Simulation summary

Within r2SCAN+U, Sr2UPuO6 in P21/c is found to have a volume per atom of 15.9 Å³ per atom.